PBE predicts that B3 zinc(II) oxide has a unit-cell volume of 98.64 Å³, a number of formula units Z of 4 and a volume per atom of 12.33 Å³.